Calculated properties

Formula; Space group; Functional; Reflectance at a wavelength of 450 nm [%]; Reflectance at a wavelength of 550 nm [%]; Reflectance at a wavelength of 633 nm [%]; Reflectance at a wavelength of 650 nm [%]
trigonal Zr2Ir12Si7; P-3; r²SCAN; 50; 52; 53; 54
tetragonal Sc4IrCu3; P4/mmm; r²SCAN; 30; 40; 45; 46
tetragonal Y2Sc2Ge2C; I4/mmm; r²SCAN; 44; 49; 48; 48
cubic TiCu4Au; F-43m; r²SCAN; 60; 52; 55; 54
tetragonal LaIrAs; I4_1md; r²SCAN; 43; 48; 49; 49
SrLa4P5; Immm; r2SCAN+rVV10; 26; 27; 27; 27
tetragonal La4MgZn; P4/mmm; r²SCAN; 63; 66; 64; 63
Rh4SbAs3; Pm; r²SCAN; 48; 51; 51; 51
orthorhombic Y3Ni2Sn7; Cmmm; r²SCAN; 58; 56; 59; 60
orthorhombic ScCo2Si4; Pnma; r²SCAN; 49; 49; 49; 48
tetragonal SmPt3B; P4mm; r²SCAN; 58; 61; 63; 62
ScCo2Ga; Fm-3m; r²SCAN; 47; 51; 50; 49
orthorhombic ErRhSi; Pnma; r²SCAN; 43; 47; 42; 42
SrAuSi3; I4mm; r²SCAN; 54; 55; 51; 50
tetragonal HfSiAs; P4/nmm; r²SCAN; 49; 43; 41; 41
cubic Y6Pt13Al4; Im-3m; r²SCAN; 42; 48; 53; 56